First-principles data

BaAu2GeSe3S in P1 | r²SCAN+rVV10 | electron effective mass along a direction 10° from [01−1]: 0.40 m_0 | effective mass m_n* for electrons 13° away from the a axis: 0.46 m_0 | electron effective mass along a direction 8° from [1−1−1]: 0.58 m_0
Rb3CeBi2S6 in C2/m | r²SCAN+rVV10 | effective mass m_n* for electrons 2° away from the a axis: 0.65 m_0 | effective electron mass in the b direction: 0.72 m_0 | effective electron mass at 2° to the ab-plane normal: 10 m_0
lithium scandium plutonium selenide Li3Sc2PuSe6 in C2/m | r²SCAN | effective mass m_n* for electrons 3° away from the a axis: 6.8 m_0 | effective electron mass in the b direction: 14 m_0 | effective electron mass at 3° to the ab-plane normal: 36 m_0
Na6NiO4 in Cc | r²SCAN+U | electron mass in a direction 7° away from the perpendicular to the b–c plane: 0.34 m_0 | effective electron mass in the b direction: 0.35 m_0 | effective electron mass at 7° to the c direction: 0.40 m_0
manganese metavanadate in C2/m | r²SCAN+U | effective electron mass in the b direction: 3.1 m_0 | effective electron mass at 4° to the c direction: 4.7 m_0 | electron mass in a direction 4° away from the perpendicular to the b–c plane: 12 m_0
C5H7N3O3 in P21/c | r²SCAN+rVV10 | electron effective mass along a direction 9° from [10−1]: 5.3 m_0 | m_e* along [101]: 9.8 m_0 | effective electron mass in the b direction: 19 m_0
Rb2UI4Br2 in C2/m | r²SCAN+U | effective mass m_n* for electrons 2° away from the a axis: 10 m_0 | effective electron mass in the b direction: 26 m_0
Cu2HgSiTeS3 in Cm | r²SCAN | effective mass m_n* for electrons 4° away from the a axis: 0.16 m_0 | effective electron mass in the b direction: 0.21 m_0 | effective electron mass at 4° to the ab-plane normal: 0.27 m_0
magnesium titanium oxide Mg5Ti13O30 in Cm | r²SCAN+U | electron effective mass along a direction 20° from [101]: 4.5 m_0 | effective electron mass in the b direction: 11 m_0
Bi4O3(BO3)2 in P21/c | r²SCAN | electron effective mass along a direction 9° from [101]: 0.61 m_0 | electron effective mass along a direction 9° from [10−1]: 1.2 m_0 | effective electron mass in the b direction: 1.8 m_0
Np2O3Cl4 in P-1 | r²SCAN+rVV10 | effective mass m_n* for electrons 19° away from the a axis: 2.9 m_0 | electron effective mass along a direction 6° from [110]: 3.7 m_0
hoernesite (Mg3(AsO4)2·8H2O) | r²SCAN+rVV10 | effective electron mass at 16° to the ab-plane normal: 0.47 m_0 | effective mass m_n* for electrons 16° away from the a axis: 0.50 m_0 | effective electron mass in the b direction: 0.51 m_0
Na2Sb(SO4)F3 in Cmce | r²SCAN | effective mass of electrons along the crystallographic c axis: 1.4 m_0 | effective electron mass in the b direction: 2.8 m_0 | a-axis electron effective mass: 10 m_0
Ga3AsTe3 in Pmn21 | r²SCAN+rVV10 | a-axis electron effective mass: 0.16 m_0 | effective mass of electrons along the crystallographic c axis: 0.21 m_0 | effective electron mass in the b direction: 0.46 m_0
potassium calcium chromium chloride KCaCrCl6 in P-31c | r²SCAN+U+rVV10 | electron effective mass in the ab plane: 28 m_0 | effective mass of electrons along the crystallographic c axis: 49 m_0
thallium cerium zirconium selenide Tl3Ce3ZrSe8 in R-3m | r²SCAN+rVV10 | electron effective mass in the ab plane: 0.73 m_0 | effective mass of electrons along the crystallographic c axis: 6.0 m_0
Gd2VO4(PO4) in I-4m2 | r²SCAN | electron effective mass in the ab plane: 1.8 m_0 | effective mass of electrons along the crystallographic c axis: 2.6 m_0
Ba2Cu2PuS5 in C2/m | r²SCAN | effective electron mass in the b direction: 7.0 m_0
Na2AgPS4 in Pmn21 | r²SCAN | a-axis electron effective mass: 0.62 m_0 | effective mass of electrons along the crystallographic c axis: 1.7 m_0 | effective electron mass in the b direction: 2.8 m_0
Pb2SeBr2 in R-3m | r²SCAN+rVV10 | electron effective mass in the ab plane: 0.23 m_0 | effective mass of electrons along the crystallographic c axis: 1.3 m_0
C4H12Cl3CuN2 in C2/c | r²SCAN+rVV10 | effective electron mass at 7° to the c direction: 0.73 m_0 | effective electron mass in the b direction: 0.84 m_0 | electron mass in a direction 7° away from the perpendicular to the b–c plane: 1.1 m_0
C2H6N6O2 in Cc | r²SCAN+rVV10 | effective electron mass at 6° to the ab-plane normal: 12 m_0 | effective electron mass in the b direction: 36 m_0 | effective mass m_n* for electrons 6° away from the a axis: 46 m_0
C11H10ClNO2S in P-1 | r²SCAN+rVV10 | a-axis electron effective mass: 2.8 m_0 | conduction-band effective mass 8° off the ac-plane normal: 12 m_0
Mg3SnBr8 in R-3m | r²SCAN+rVV10 | electron effective mass in the ab plane: 0.42 m_0 | effective mass of electrons along the crystallographic c axis: 40 m_0